DFT results

Calculations on ScRhFeCd (I-4m2) with HSE06 hybrid DFT (remark: doubtful: it relaxed to a cell whose proportions differ from the given one's by over 8%; another spin order may be lower) yield a net moment per formula unit of 2.53 μB.

With r2SCAN meta-GGA, we obtain for Sr5Ca6 (Immm) a net moment of 0.16 μB/formula unit.

Calculations on CsRbIn<sub>2</sub>Sb<sub>2</sub>Te<sub>2</sub> (P2<sub>1</sub>/c) with r2SCAN+rVV10 yield a net moment per formula unit of 0.00 μB.

With r2SCAN meta-GGA, we obtain for CuTi<sub>4</sub>V<sub>7</sub>O<sub>28</sub> (P1) (remark: the magnetic order is undecided) a magnetic moment of 4.0 μB per formula unit.

Calculations on Co<sub>2</sub>NiCu<sub>2</sub> (R-3m) with r2SCAN-L (remark: other calculations of this phase find no net moment) yield a net magnetic moment per formula unit of 3.98 μB.

With DFT (PBEsol), we obtain for Mn<sub>2</sub>SbAs (P-6m2) a magnetic moment per formula unit of 5.93 μB.

With r2SCAN meta-GGA, we obtain for CsYZnSe<sub>3</sub> (Cmcm) a total magnetic moment per formula unit of 0.00 μB.

Calculations on CuMnS2 (P-4m2) with r2SCAN meta-GGA yield a magnetic moment of 4.0 μB/formula unit.

Calculations on Ca<sub>2</sub>Zn<sub>2</sub>GeN<sub>4</sub> (R-3m) with r2SCAN meta-GGA yield a net moment per formula unit of 0.00 μB.

With r2SCAN meta-GGA, we obtain for Ca<sub>3</sub>Mn<sub>4</sub>Si<sub>4</sub> (I-43m) a net magnetic moment of 0.00 μB per formula unit.

Calculations on Th<sub>3</sub>RuBe<sub>2</sub>Al<sub>3</sub> (P-62m) with r2SCAN meta-GGA yield a magnetic moment of 0.00 μB/formula unit.

With DFT (PBE), we obtain for FeNi<sub>2</sub> (Fmmm) (remark: another spin order may be lower) a net moment per formula unit of 3.92 μB.